Calculated properties

- K₂SiSeS₂ in No. 12: r2SCAN+rVV10 K 3p orbital occupancy per atom 6.0, centroid of the occupied K 3p PDOS (E_VBM = 0) -13.06 eV, Si 3p orbital occupancy per atom 2.2, Se 4p orbital occupancy per atom 4.9, centroid of the occupied Se 4p PDOS (E_VBM = 0) -1.18 eV, S 3p orbital occupancy per atom 4.9
- MnMo₂Nb₃ in No. 65: r²SCAN Nb 4d orbital occupancy per atom 4.2, mean energy of the filled niobium 4d states measured from the Fermi level -2.19 eV, Mo 4d orbital occupancy per atom 5.3, mean energy of the filled molybdenum 4d states measured from the Fermi level -2.10 eV, Mn 3d orbital occupancy per atom 5.7, mean energy of the filled manganese 3d states measured from the Fermi level -2.34 eV
- SnRuCoTi in No. 216: r²SCAN Sn 5s orbital occupancy per atom 1.3, mean energy of the filled tin 5s states measured from the Fermi level -8.94 eV, Sn 5p orbital occupancy per atom 3.0, mean energy of the filled tin 5p states measured from the Fermi level -4.17 eV
- CoMnB in No. 51: r²SCAN Mn 3d orbital occupancy per atom 5.7, mean energy of the filled manganese 3d states measured from the Fermi level -2.59 eV, Co 3d orbital occupancy per atom 7.8, mean energy of the filled cobalt 3d states measured from the Fermi level -2.36 eV, B 2p orbital occupancy per atom 2.8, mean energy of the filled boron 2p states measured from the Fermi level -4.50 eV
- C18H13ClN2O in P-1: r2SCAN+rVV10 C 2p orbital occupancy per atom 2.7, centroid of the occupied C 2p PDOS (E_VBM = 0) -5.40 eV, H 1s orbital occupancy per atom 0.6, centroid of the occupied H 1s PDOS (E_VBM = 0) -6.55 eV, O 2p orbital occupancy per atom 3.8, centroid of the occupied O 2p PDOS (E_VBM = 0) -6.15 eV
- Cs₂SiS₃ in No. 12: r2SCAN+rVV10 Cs 5p orbital occupancy per atom 6.0, centroid of the occupied Cs 5p PDOS (E_VBM = 0) -7.52 eV, Si 3p orbital occupancy per atom 2.2, S 3p orbital occupancy per atom 4.9, centroid of the occupied S 3p PDOS (E_VBM = 0) -1.62 eV
- AcCoRhO6 in P312: r2SCAN+U Ac 5f orbital occupancy per atom 0.4, centroid of the occupied Ac 5f PDOS (E_VBM = 0) -2.83 eV, O 2p orbital occupancy per atom 4.7, centroid of the occupied O 2p PDOS (E_VBM = 0) -3.05 eV
- PdTa₂ in No. 69: r²SCAN Ta 5d orbital occupancy per atom 4.0, mean energy of the filled tantalum 5d states measured from the Fermi level -2.12 eV, Pd 4d orbital occupancy per atom 9.2, mean energy of the filled palladium 4d states measured from the Fermi level -3.67 eV
- BiLa₃Na₄S₈ in No. 166: r2SCAN+rVV10 S 3p orbital occupancy per atom 4.9, centroid of the occupied S 3p PDOS (E_VBM = 0) -1.39 eV
- Al₃Pd₄La₂Ca in No. 115: r²SCAN Al 3p orbital occupancy per atom 2.2, mean energy of the filled aluminum 3p states measured from the Fermi level -2.32 eV
- C₁₂H₈AgN₂O₄ in No. 14: r2SCAN+rVV10 N 2p orbital occupancy per atom 3.3, centroid of the occupied N 2p PDOS (E_VBM = 0) -4.98 eV, H 1s orbital occupancy per atom 0.7, centroid of the occupied H 1s PDOS (E_VBM = 0) -6.41 eV
- PdCu2Ag in Cmmm: r²SCAN Pd 4d orbital occupancy per atom 9.5, mean energy of the filled palladium 4d states measured from the Fermi level -2.73 eV, Cu 3d orbital occupancy per atom 9.8, mean energy of the filled copper 3d states measured from the Fermi level -2.35 eV, Ag 4d orbital occupancy per atom 9.8, mean energy of the filled silver 4d states measured from the Fermi level -5.15 eV